HSE06 run on ordered AgCl0.5Br0.5 (space group Fmm2, orthorhombic) finished: volume of the conventional unit cell (32 atoms) = 1051 Å³, volume per atom = 32.84 Å³
r2SCAN run on FeAs4 (space group C2/m) finished: unit cell volume (Z = 2) = 181.1 Å³, volume per atom = 18.11 Å³